Calculated properties

compound & space group & case & theory & surface energy [J/m²] \\
\hline
Ni₂TiSi(1 1 0) surface & Fm-3m, cubic & spin polarization neglected & DFT (r2SCAN) & 1.9 \\
MgZn3Te4 & I-42m & (102) surface, ending in MgZn3Te4 over MgZn3Te4 & r2SCAN+rVV10 & 0.4 \\
Rb₂Zn₂BeSe₄(1 1 2) surface & Ibam, orthorhombic & - & DFT (r2SCAN) & 0.3 \\
AgAu₈(4 1 1) surface & I4/mmm, tetragonal & - & DFT (r2SCAN) & 1.0 \\
ordered In₀.₂₅Al₀.₇₅As(2 1 1) surface & P-43m, cubic & - & DFT (r2SCAN) & 1.0 \\
TbAl2Si2 & P-3m1 & (0001) surface, ending in Al over Si & DFT (r2SCAN) & 0.9 \\
chalcopyrite CuInS₂(1 0 2) surface & I-42d, tetragonal & - & r2SCAN+rVV10 & 0.7 \\
Ti₂V₂Mn₃Co(01-15) surface & R-3m, rhombohedral & - & DFT (r2SCAN) & 2.3 \\
SrTi₂O₅(0 0 1) surface & Pnma, orthorhombic & - & DFT (r2SCAN) & 0.9 \\
AlCr2VO6 & R3 & (01-12) surface & DFT (r2SCAN) & 1.6 \\
SrPdGe₂Si(1 0 0) surface & I4mm, tetragonal & terminated by SrPdGe₂Si over SrPdGe₂Si & DFT (r2SCAN) & 0.8 \\
Ni₄IrPd₃(1 1 0) surface & P4/mmm, tetragonal & - & DFT (r2SCAN) & 2.1 \\
CrNbO₄(1 1 0) surface & Pbcn, orthorhombic & - & DFT (r2SCAN) & 1.4 \\
Mn₂Au(0 0 1) surface & I4/mmm, tetragonal & terminated by Mn over Au & DFT (r2SCAN) & 1.7 \\
Zr₆Tc₅Au(01-13) surface & P-3m1, trigonal & - & DFT (r2SCAN) & 2.3 \\
rammelsbergite (NiAs₂) & - & (1 0 0) facet, t_film = 4.7 Å & DFT-PBEsol & 1.6 \\